Crystal	Symmetry	Case	Functional	Average lateral strain [%]
Ta2W4Mo	R-3m	+0.8% uniaxial strain along [0001]	r2SCAN	-0.265
ordered Sn0.25Ge0.625Si0.125	P3m1	under uniaxial strain of +1.5% in the [0001] direction	r2SCAN	-0.212